First-principles data

When Hf4NiAg2Te (space group Cmcm, No. 63) is calculated with r2SCAN, the net magnetic moment is 0.00 μB/formula unit.

When La6GeS4 (space group Cmcm) is calculated with r²SCAN+rVV10, the net magnetic moment is 1.03 μB/formula unit.

We ran r²SCAN+rVV10 on Tb3ZrS6 (space group Pnnm, No. 58) (remark: 4f moments left out) and found that its net magnetic moment is 0.00 μB/formula unit.

When CoAg (space group Pm-3m, No. 221) is calculated with PBE (remark: another spin order may be lower), the net magnetic moment is 1.61 μB/formula unit.

When Mn2Fe5Ni3 (space group P2/m, No. 10) is calculated with PBEsol (remark: doubtful; another spin order may be lower), the net magnetic moment is 8.90 μB/formula unit.

When Hf3Fe4Al (space group P4/mmm, No. 123) is calculated with r2SCAN, the net magnetic moment is 0.00 μB/formula unit.

We ran r2SCAN on ScPtAl (space group Pnma, No. 62) and found that its net magnetic moment is 0.00 μB/formula unit.

When GeAsSe (space group P-3m1, No. 164) is calculated with r²SCAN+D4, the net magnetic moment is 0.00 μB/formula unit.

We ran r2SCAN on calcium fluoride (CaF2) (space group P63/m, No. 176) and found that its net magnetic moment is 0.00 μB/formula unit.

When BeB2O4 (space group Cc, No. 9) is calculated with r2SCAN, the net magnetic moment is 0.00 μB/formula unit.

When Rb2AgRuF6 (space group Fm-3m, No. 225) is calculated with MS1 (remark: another spin order may be lower), the net magnetic moment is 1.0 μB/formula unit.

We ran r2SCAN on AgCdAs (space group Pnma) and found that its net magnetic moment is 0.00 μB/formula unit.

When PdCrPaO6 (space group P-31c, No. 163) is calculated with r2SCAN, the net magnetic moment is 0.00 μB/formula unit.

We ran r²SCAN+rVV10 on CsSbSe4 (space group P-1, No. 2) and found that its net magnetic moment is 0.00 μB/formula unit.

When Ba2YMnS5 (space group Cmc21, No. 36) is calculated with r²SCAN+rVV10, the net magnetic moment is 0.00 μB/formula unit.

When MnCr2GeSe6 (space group R3, No. 146) is calculated with r2SCAN, the net magnetic moment is 0.00 μB/formula unit.

When Ag2Hg3Se4 (space group P-43m, No. 215) is calculated with r²SCAN+rVV10, the net magnetic moment is 0.00 μB/formula unit.

We ran r²SCAN+U on CoGeO3 (space group Fdd2) and found that its net magnetic moment is 0.00 μB/formula unit.

We ran r2SCAN on Zr6Ti7B16 (space group P-3m1, No. 164) and found that its net magnetic moment is 0.00 μB/formula unit.

When Ni31MnO32 (space group Pmmm, No. 47) is calculated with r²SCAN+U, the net magnetic moment is 3.00 μB/formula unit.

When Mn2IrRh2PtAlGa (space group I212121, No. 24) is calculated with HSE06 (remark: another spin order may be lower), the net magnetic moment is 9.40 μB/formula unit.

We ran r2SCAN on Sc4Ti15WN20 (space group P4/m, No. 83) and found that its net magnetic moment is 0.00 μB/formula unit.

We ran r²SCAN+D3 on inverse spinel nickel ferrite (space group Imma, No. 74) (remark: D3 may have made this false) and found that its net magnetic moment is 2.00 μB/formula unit.

When Ca2C6S (space group R-3m, No. 166) is calculated with r²SCAN+rVV10, the net magnetic moment is 0.00 μB/formula unit.

When orthorhombic barium metasilicate is calculated with r²SCAN+rVV10, the net magnetic moment is 0.00 μB/formula unit.

We ran r²SCAN+rVV10 on BaIn2Po4 (space group I422, No. 97) and found that its net magnetic moment is 0.00 μB/formula unit.

When Sc11Ir4 (space group Fm-3m) is calculated with r2SCAN, the net magnetic moment is 0.00 μB/formula unit.

We ran r²SCAN+U on Y11W12SbO48 (space group Cm, No. 8) (remark: the magnetic order is undecided) and found that its net magnetic moment is 12.00 μB/formula unit.

We ran r2SCAN on Sc3CoPt2 (space group Cmmm, No. 65) and found that its net magnetic moment is 1.05 μB/formula unit.

We ran BEEF-vdW on C4H10Br2CuN10 (space group P-1, No. 2) and found that its net magnetic moment is 1.00 μB/formula unit.

We ran r2SCAN on ScAlTeO6 (space group P-31c, No. 163) and found that its net magnetic moment is 0.00 μB/formula unit.

We ran HSE06 on Zn4Ga3Al5O16 (space group R32, No. 155) and found that its net magnetic moment is 0.00 μB/formula unit.